{"compound": "Mg3In5", "space_group": "I4/mmm", "method": "the RPA on formation and cohesion (on r2SCAN's orbitals)", "remark": "from fcc In", "ΔE_f^RPA [eV/atom]": -0.068}
{"compound": "MgC2", "space_group": "P42/mnm", "method": "the RPA on formation and cohesion (on r2SCAN's orbitals)", "ΔE_f^RPA [eV/atom]": 0.18, "RPA cohesive energy [eV/atom]": 5.01, "expt.": "formation enthalpy 21 kcal/mol (298 K)"}
{"compound": "C54 TiSi₂", "space_group": "Fddd, #70", "method": "the RPA on formation and cohesion (on r2SCAN's orbitals)", "remark": "from hcp Ti", "ΔE_f^RPA [eV/atom]": -0.46, "expt.": "formation enthalpy -42.9 kcal/mol (orthorhombic)"}
{"compound": "Cu₇Ge", "space_group": "Fm3̄m, #225", "method": "the RPA on formation and cohesion (on r2SCAN's orbitals)", "ΔE_f^RPA [eV/atom]": -0.01, "RPA cohesive energy [eV/atom]": 3.34}
{"compound": "AsP", "space_group": "R3m, #160", "method": "the RPA on formation and cohesion (on r2SCAN's orbitals)", "ΔE_f^RPA [eV/atom]": 0.08}
{"compound": "Al₂CS", "space_group": "R3̄m, #166", "method": "the RPA on formation and cohesion (on r2SCAN's orbitals)", "ΔE_f^RPA [eV/atom]": -0.80, "RPA cohesive energy [eV/atom]": 4.87}
{"compound": "Zr2TiN2", "space_group": "C2/m", "method": "the RPA on formation and cohesion (on r2SCAN's orbitals)", "remark": "from hcp Zr and hcp Ti", "ΔE_f^RPA [eV/atom]": -1.53}
{"compound": "Ti2TaSi2", "space_group": "P4/mbm", "method": "the RPA on formation and cohesion (on r2SCAN's orbitals)", "remark": "from hcp Ti", "ΔE_f^RPA [eV/atom]": -0.71}